Calculated properties

With r2SCAN with HSE06 band edges, we obtain for Ca vacancy in Ca2ThSi8O20 (I422) (remark: further charges may be stable) a PL band width W(300 K) for electron capture by the -1 state of 0.89 eV.
With r2SCAN with HSE06 band edges, we obtain for europium on the scandium site in calcite-type scandium borate an emission FWHM at room temperature for hole capture in charge state -1 of 0.61 eV.
With r2SCAN with HSE06 band edges, we obtain for Se vacancy in pyrite-type MgSe2 (Pa-3) an emission FWHM at room temperature for hole capture in charge state -1 of 0.52 eV.
With r2SCAN with HSE06 band edges, we obtain for fluorine on the oxygen site in thortveitite-type scandium disilicate (8j, frac. coords. 0.24 0.16 0.21) an emission FWHM at room temperature for hole capture in charge state 0 of 0.73 eV.
Calculations on Fe on Zn's site in Sr9Cu2Zn4O14 (C2/m) (site 4i at 0.39 0 0.8) with r2SCAN with HSE06 band edges yield an emission FWHM at room temperature for hole capture in charge state 0 of 0.62 eV.
Calculations on a sodium-on-lutetium antisite in orthorhombic Na$_{2}$LuMoO$_{4}$(PO$_{4}$) (Ibca, #73) with r2SCAN with HSE06 band edges (remark: further charges may be stable) yield a PL band width W(300 K) for electron capture by the -1 state of 0.77 eV.
Calculations on niobium on the tungsten site in orthorhombic yttrium tungstate (Pbcn, #60) (crystallographic site 8d, x/a = 0.14, y/b = 0.11, z/c = 0.38) with r2SCAN with HSE06 band edges yield a PL band width W(300 K) for electron capture by the 0 state of 0.63 eV.
Calculations on interstitial sulfur in trigonal palladium thiophosphate (P-3m1, #164) with r2SCAN+rVV10 with HSE06 band edges yield a PL band width W(300 K) for electron capture by the +1 state of 0.46 eV.
With r2SCAN with HSE06 band edges, we obtain for the zirconium vacancy in cubic Ba$_{2}$PtZrO$_{6}$ (Fm-3m, #225) (remark: further charges may be stable) a PL band width W(300 K) for electron capture by the -3 state of 0.52 eV.
Calculations on magnesium on the aluminum site in orthorhombic strontium thioaluminate (Fddd, #70) (Wyckoff position 32h (0.08, 0.3, 0.25)) with r2SCAN with HSE06 band edges (remark: further charges may be stable) yield a PL band width W(300 K) for electron capture by the 0 state of 0.52 eV.
With r2SCAN with HSE06 band edges, we obtain for chromium on the zinc site in monoclinic Zn$_{3}$Mo$_{2}$O$_{9}$ (P2$_{1}$/m, #11) (Wyck. 2a, frac. coords. 0 0 0) (remark: further charges may be stable) an emission FWHM at room temperature for hole capture in charge state 0 of 0.51 eV.
With r2SCAN+rVV10 with HSE06 band edges, we obtain for the hafnium vacancy in monoclinic hafnium trisulfide (P2$_{1}$/m, #11) an emission FWHM at room temperature for hole capture in charge state -2 of 0.24 eV.
Calculations on Mg vacancy in MgGa2O4 (P4122) with r2SCAN with HSE06 band edges yield a PL band width W(300 K) for electron capture by the -1 state of 0.70 eV.
With r2SCAN+rVV10 with HSE06 band edges, we obtain for phosphorus on the silicon site in tetragonal silicon diselenide (I-42d, #122) (remark: further charges may be stable) an emission FWHM at room temperature for hole capture in charge state 0 of 0.47 eV.
With r2SCAN+rVV10 with HSE06 band edges, we obtain for interstitial selenium in monoclinic Ba$_{2}$SiSe$_{4}$ (P2$_{1}$/m, #11) an emission FWHM at room temperature for hole capture in charge state -2 of 0.46 eV.
Calculations on a magnesium-on-bismuth antisite in monoclinic BiMgVO$_{5}$ (P2$_{1}$/c, #14) with r2SCAN with HSE06 band edges yield a PL band width W(300 K) for electron capture by the 0 state of 0.70 eV.
Calculations on aluminum on the hafnium site in monoclinic Ca$_{2}$HfZrO$_{6}$ (P2$_{1}$/c, #14) with r2SCAN with HSE06 band edges (remark: further charges may be stable) yield a PL band width W(300 K) for electron capture by the 0 state of 0.73 eV.
Calculations on cobalt on the calcium site in tetragonal CaAu$_{2}$O$_{4}$ (I4$_{1}$/a, #88) with r2SCAN with HSE06 band edges yield a PL band width W(300 K) for electron capture by the +1 state of 0.31 eV.
Calculations on the indium vacancy in monoclinic InGa$_{2}$Te$_{3}$ (C2/m, #12) with r2SCAN+rVV10 with HSE06 band edges (remark: further charges may be stable) yield an emission FWHM at room temperature for hole capture in charge state -3 of 0.31 eV.
With r2SCAN with HSE06 band edges, we obtain for the sulfur vacancy in orthorhombic Cu$_{3}$NbSe$_{2}$S$_{2}$ (Cmm2, #35) a PL band width W(300 K) for electron capture by the +1 state of 0.33 eV.
Calculations on tantalum on the zirconium site in HZO (Cmmm, #65) with DD-RSH-CAM yield an emission FWHM at room temperature for hole capture in charge state 0 of 0.79 eV.
Calculations on nitrogen on the oxygen site in tetragonal lanthanum oxyfluoride (P4/nmm, #129) with r2SCAN with HSE06 band edges yield a PL band width W(300 K) for electron capture by the 0 state of 0.62 eV.
Calculations on the cesium vacancy in rhombohedral Cs$_{2}$LiScCl$_{6}$ (R-3m, #166) (crystallographic site 6c, frac. coords. [0, 0, 0.29]) with r2SCAN+rVV10 with HSE06 band edges (remark: further charges may be stable) yield a PL band width W(300 K) for electron capture by the 0 state of 0.75 eV.
Calculations on interstitial germanium in orthorhombic strontium orthogermanate (Pna2$_{1}$, #33) with r2SCAN with HSE06 band edges (remark: further charges may be stable) yield an emission FWHM at room temperature for hole capture in charge state 0 of 0.70 eV.
With r2SCAN+rVV10 with HSE06 band edges, we obtain for Mg vacancy in MgZnSe2 (P-4m2) (remark: further charges may be stable) a PL band width W(300 K) for electron capture by the -1 state of 0.38 eV.
Calculations on F on O's site in InNbO4 (P2/c) (site 4g at 0.24 0.12 0.6) with r2SCAN with HSE06 band edges (remark: further charges may be stable) yield an emission FWHM at room temperature for hole capture in charge state 0 of 0.63 eV.
Calculations on the platinum vacancy in triclinic PtSi$_{3}$P$_{2}$ (P1, #1) (Wyck. 1a, frac. coords. 0 0 0) with r2SCAN with HSE06 band edges yield an emission FWHM at room temperature for hole capture in charge state -1 of 0.26 eV.
With r2SCAN+rVV10 with HSE06 band edges, we obtain for interstitial sulfur in rhombohedral KTbS$_{2}$ (R-3m, #166) (remark: further charges may be stable) a PL band width W(300 K) for electron capture by the +1 state of 0.39 eV.
With r2SCAN with HSE06 band edges, we obtain for the oxygen vacancy in Aurivillius-phase calcium bismuth tantalate (Cmc2$_{1}$, #36) (Wyck. 4a, frac. coords. 0 0.33 0.43) (remark: further charges may be stable) an emission FWHM at room temperature for hole capture in charge state +1 of 0.68 eV.
With r2SCAN with HSE06 band edges, we obtain for lithium on the beryllium site in chalcopyrite beryllium silicon nitride (remark: further charges may be stable) a PL band width W(300 K) for electron capture by the 0 state of 0.66 eV.
Calculations on a sulfur-on-oxygen antisite in monoclinic La$_{3}$ONS$_{2}$ (C2/m, #12) with r2SCAN with HSE06 band edges yield a PL band width W(300 K) for electron capture by the +1 state of 0.36 eV.
With r2SCAN with HSE06 band edges, we obtain for interstitial H in Sr2ZnWO6 (P21/c) (remark: The perfect crystal gains by a distortion that a defect or a carrier set off in another calculation, so it is probably unstable at 0 K, and these numbers are for the undistorted form) an emission FWHM at room temperature for hole capture in charge state 0 of 0.67 eV.